| formula | space group | functional | remark | result |
|---|---|---|---|---|
| tin rhenium sulfide (SnReS$_{4}$) | Pmma, No. 51 | PET-OMat-S (machine-learned potential) | doubtful: the cells may differ in a second way, such as a distortion that only some of them made, so their differences needn't come from the stated change | conventional cell volume 253.7 Å³; number of atoms in the cell 12; volume per atom 21.14 Å³ |
| magnesium cadmium zinc sulfide (MgCdZn$_{2}$S$_{4}$) | I$\bar{4}$2m, No. 121 | GGA-PBEsol | - | conventional cell volume 341.3 Å³; number of formula units Z 2 |